DFT results

Task: estimate the PBEsol result for Sc2In2S (R-3m) (-1.5% uniaxial strain along [11-20], other dimensions held) (remark: without LO-TO splitting).
Answer: maximum zone-center phonon frequency (no LO-TO splitting) 382 cm-1

Q: What does HSE06 give for TiRuHfSi2 (#119)?
A: The compression modulus is 185 GPa.

Q: What does r2SCAN give for Al on Hf's site in HfO2 (Pca21) (remark: the host may rearrange around Al_Hf(+1))?
A: The (+/0) donor level above the valence band is -0.15 eV.

Task: estimate the r2SCAN result for Nb5H4 (#87).
Answer: interband imaginary permittivity ε″ at 0.5 eV 61, interband imaginary permittivity ε″ at 0.75 eV 43, interband imaginary permittivity ε″ at 1 eV 42, interband imaginary permittivity ε″ at 1.25 eV 35, interband imaginary permittivity ε″ at 1.5 eV 29 and interband imaginary permittivity ε″ at 2 eV 22

Q: What does r2SCAN give for Be2MgSe3 (#9)?
A: The elastic tensor component C44 is 35.1 GPa, the elastic tensor component C55 is 29.6 GPa, the elastic tensor component C66 is 38.9 GPa, the elastic tensor component C15 is 12.2 GPa, the elastic tensor component C25 is -9.3 GPa and the elastic tensor component C35 is -0.5 GPa.

Task: estimate the PET-OMat-S (machine-learned potential) result for MgSr5S6 (#12).
Answer: lowest optical phonon frequency at Γ (imaginary shown as negative) 80.17 cm-1

Task: estimate the r²SCAN+rVV10 result for cubic RbCl(100) on top of rhombohedral RhF3(10-14).
Answer: work of separation 1.04 J/m², d_min (film–substrate) 2.37 Å and interface dipole -3.24 eV

Task: estimate the r²SCAN+rVV10 result for CrRb2H5 (#123) (remark: not the ground state).
Answer: V/N 17.7 Å^3/atom

Q: What does r²SCAN+rVV10 shifted to the HSE06 gap give for Mg5Al(OH)13·4H2O (P1)?
A: The real part of the refractive index at 589 nm with the electric field 3° off the a axis is 1.49, the refractive index approximately perpendicular to (001) at a wavelength of 589 nm is 1.50 and the n(589 nm, E nearly ⊥ ac) is 1.52.

Q: What does r2SCAN give for In3Zn2Ba3 (#12)?
A: The electron occupation of the 5p subshell per indium atom is 2.9 and the normalized first moment of the occupied In 5p projected density of states about E_F is -1.44 eV.

Q: What does r2SCAN give for Cr6Ti5HfGe6 (#11)?
A: The magnetic moment is 0.00 μB per atom.

Q: What does r²SCAN+rVV10 with HSE06 band edges give for I4/mmm SnF4(001) on C2/m Al2O3(100)?
A: The valence band lineup (SnF4 measured from Al2O3) is -4.67 eV and the conduction band lineup (SnF4 measured from Al2O3) is -5.77 eV.

Q: What does r²SCAN+rVV10 give for Na3CdIn3Br8 (R-3m)?
A: The formation enthalpy is -1.18 eV per atom.

Q: What does r2SCAN give for Bi2MnTi4 (#140)?
A: The ω_p is 1.67 eV, the root mean square (RMS) electron velocity on the Fermi surface is 2.45 ×10⁵ m/s, the ρ_0λ product is 46.5 ×10⁻¹⁶ Ω m², the plasma frequency along the direction where it is lowest is 1.02 eV, the maximum Drude plasma frequency is 2.51 eV and the resistivity–mean free path product along the best axis is 22.2 ×10⁻¹⁶ Ω m².

Task: estimate the r2SCAN result for Sc17B36Sb(11-23) (#166) (remark: perhaps lowered by a distortion).
Answer: surface energy γ 2.48 J/m²

Task: estimate the r²SCAN+rVV10 result for Ge–Te–Se glass (13 at.% Ge, 37 at.% Te and 50 at.% Se) (remark: a learned potential made the glass).
Answer: relative permittivity ε_r (static) 20.8